Computed values

When La₂Co₂Ga₂C (space group No. 12) is calculated with r²SCAN, the distance to the convex hull is 14 meV atom⁻¹, the cohesive energy is 4.82 eV/atom, the density of states at the Fermi level is 0.46 per eV per atom, the γ_bare is 7.56 mJ/(mol K²) and the mass density is 6.92 g cm⁻³.
When Ti₂Nb₅Rh (space group No. 55) is calculated with r²SCAN, the distance to the convex hull is 67 meV atom⁻¹, the cohesive energy is 6.05 eV/atom, the density of states at the Fermi level is 1.19 per eV per atom, the γ_bare is 22.40 mJ/(mol K²) and the mass density is 8.08 g cm⁻³.
We ran r²SCAN on Ca₂VPt₃Si₄ (space group No. 115) and found that its distance to the convex hull is 43 meV atom⁻¹, its cohesive energy is 5.35 eV/atom, its density of states at the Fermi level is 0.47 per eV per atom, its γ_bare is 11.2 mJ/(mol K²), its mass density is 7.86 g cm⁻³ and its formation energy with SOC is -0.891 eV/atom.
We ran r²SCAN on Y₅PdAl₄ (space group No. 123) and found that its distance to the convex hull is 41 meV atom⁻¹, its cohesive energy is 4.44 eV/atom, its density of states at the Fermi level is 0.34 per eV per atom, its γ_bare is 8.1 mJ/(mol K²) and its mass density is 4.76 g cm⁻³.
We ran r²SCAN+U on KPu₂SnCl₈ (space group No. 10) and found that its distance to the convex hull is 133 meV atom⁻¹, its density of states at the Fermi level is 0.43 per eV per atom, its γ_bare is 12.1 mJ/(mol K²), its mass density is 3.99 g cm⁻³ and its Fermi-level density of states g(EF) in the presence of SOC is 0.46 per eV per atom.
When Ce₅PrN₆ (space group No. 12) is calculated with r²SCAN, the distance to the convex hull is 2 meV atom⁻¹, the density of states at the Fermi level is 0.88 per eV per atom, the γ_bare is 24.8 mJ/(mol K²), the mass density is 7.74 g cm⁻³ and the total magnetic moment without the Pr 4f contribution is 3.24 μB per formula unit.
When MgTaMn₄ (space group No. 216) is calculated with r²SCAN, the distance to the convex hull is 136 meV atom⁻¹, the cohesive energy is 3.67 eV/atom, the density of states at the Fermi level is 0.52 per eV per atom, the γ_bare is 7.32 mJ/(mol K²), the mass density is 8.29 g cm⁻³ and the formation energy with SOC is 0.089 eV/atom.
We ran r²SCAN+rVV10 on Ag4Br2Cl2F (space group C2/m) and found that its distance to the convex hull is 13 meV atom⁻¹, its cohesive energy is 2.80 eV/atom, its density of states at the Fermi level is 0.73 per eV per atom, its γ_bare is 15.39 mJ/(mol K²) and its mass density is 5.84 g cm⁻³.
When Ag₂AuIn (space group No. 119) is calculated with r²SCAN, the distance to the convex hull is 28 meV atom⁻¹, the cohesive energy is 3.01 eV/atom, the density of states at the Fermi level is 0.27 per eV per atom, the γ_bare is 2.56 mJ/(mol K²), the mass density is 11.94 g cm⁻³ and the formation energy with SOC is -0.121 eV/atom.
We ran r²SCAN on Y₂ScHfP₄ (space group No. 10) and found that its distance to the convex hull is 5 meV atom⁻¹, its cohesive energy is 5.74 eV/atom, its density of states at the Fermi level is 0.19 per eV per atom, its γ_bare is 3.68 mJ/(mol K²), its mass density is 5.35 g cm⁻³ and its formation energy with SOC is -1.721 eV/atom.
As measured, UPt2Si2 (CaBe2Ge2 type, P4/nmm) has a Sommerfeld coefficient of 35 mJ/(mol K²) (low-temperature C/T, lowest T or extrapolated to 0 K). We ran r²SCAN on UPt2Si2 (space group C2/m) and found that its distance to the convex hull is 98 meV atom⁻¹, its cohesive energy is 6.11 eV/atom, its density of states at the Fermi level is 0.49 per eV per atom, its γ_bare is 5.80 mJ/(mol K²), its mass density is 13.04 g cm⁻³ and its formation energy with SOC is -0.861 eV/atom.
We ran r²SCAN on Fe₆IrGe (space group No. 166) and found that its distance to the convex hull is 38 meV atom⁻¹, its cohesive energy is 4.96 eV/atom, its density of states at the Fermi level is 0.63 per eV per atom, its γ_bare is 11.84 mJ/(mol K²), its mass density is 9.96 g cm⁻³ and its formation energy with SOC is -0.082 eV/atom.
When Ca₆LaZn₂ (space group No. 12) is calculated with r²SCAN, the distance to the convex hull is 63 meV atom⁻¹, the cohesive energy is 2.23 eV/atom, the density of states at the Fermi level is 0.89 per eV per atom, the γ_bare is 18.90 mJ/(mol K²) and the mass density is 2.73 g cm⁻³.
We ran r²SCAN on GdSnO (space group No. 129) and found that its distance to the convex hull is 0.0 meV atom⁻¹, its cohesive energy is 5.68 eV/atom, its density of states at the Fermi level is 0.19 per eV per atom, its γ_bare is 1.32 mJ/(mol K²), its mass density is 7.74 g cm⁻³ and its formation energy with SOC is -2.307 eV/atom.
We ran r²SCAN on Au₇InAl₂ (space group No. 139) and found that its distance to the convex hull is 11 meV atom⁻¹, its cohesive energy is 3.60 eV/atom, its density of states at the Fermi level is 0.25 per eV per atom, its γ_bare is 5.8 mJ/(mol K²), its mass density is 13.98 g cm⁻³ and its formation energy with SOC is -0.256 eV/atom.
When Y₄AuN₃ (space group No. 194) is calculated with r²SCAN, the distance to the convex hull is 107 meV atom⁻¹, the cohesive energy is 5.89 eV/atom, the density of states at the Fermi level is 0.24 per eV per atom, the γ_bare is 4.56 mJ/(mol K²), the mass density is 7.27 g cm⁻³ and the formation energy with SOC is -1.604 eV/atom.
When YCrFeSi₂ (space group No. 119) is calculated with r²SCAN, the distance to the convex hull is 30 meV atom⁻¹, the cohesive energy is 4.86 eV/atom, the density of states at the Fermi level is 0.39 per eV per atom, the γ_bare is 4.60 mJ/(mol K²) and the mass density is 5.30 g cm⁻³.
We ran r²SCAN on Ba₂Zn₃Ga (space group No. 8) and found that its distance to the convex hull is 22 meV atom⁻¹, its cohesive energy is 2.19 eV/atom, its density of states at the Fermi level is 0.45 per eV per atom, its γ_bare is 6.36 mJ/(mol K²) and its mass density is 5.31 g cm⁻³.
When Sc₂Co₂Ni₁₅ (space group No. 166) is calculated with r²SCAN, the distance to the convex hull is 46 meV atom⁻¹, the cohesive energy is 4.73 eV/atom, the density of states at the Fermi level is 0.96 per eV per atom, the γ_bare is 42.9 mJ/(mol K²) and the mass density is 8.05 g cm⁻³.
We ran r²SCAN on Y₃RhPd₂InSn₂ (space group No. 38) and found that its distance to the convex hull is 1 meV atom⁻¹, its cohesive energy is 4.84 eV/atom, its density of states at the Fermi level is 0.47 per eV per atom, its γ_bare is 9.99 mJ/(mol K²), its mass density is 8.04 g cm⁻³ and its formation energy with SOC is -0.955 eV/atom.
When Ag₆AuZn (space group No. 38) is calculated with r²SCAN, the distance to the convex hull is 27 meV atom⁻¹, the cohesive energy is 2.80 eV/atom, the density of states at the Fermi level is 0.28 per eV per atom, the γ_bare is 5.28 mJ/(mol K²), the mass density is 11.16 g cm⁻³ and the formation energy with SOC is -0.037 eV/atom.
When Sr3Ag2Ga7 (space group R-3m) is calculated with r²SCAN, the distance to the convex hull is 104 meV atom⁻¹, the cohesive energy is 2.96 eV/atom, the density of states at the Fermi level is 0.36 per eV per atom, the γ_bare is 10.2 mJ/(mol K²) and the mass density is 6.25 g cm⁻³.
We ran r²SCAN on Sr₂Pd₉Sn₄ (space group No. 164) and found that its distance to the convex hull is 87 meV atom⁻¹, its cohesive energy is 4.14 eV/atom, its density of states at the Fermi level is 0.44 per eV per atom, its γ_bare is 15.6 mJ/(mol K²), its mass density is 8.72 g cm⁻³ and its formation energy with SOC is -0.565 eV/atom.
We ran r²SCAN on La₂Cu₂Al₃ (space group No. 12) and found that its distance to the convex hull is 33 meV atom⁻¹, its cohesive energy is 4.19 eV/atom, its density of states at the Fermi level is 0.53 per eV per atom, its γ_bare is 8.82 mJ/(mol K²) and its mass density is 5.56 g cm⁻³.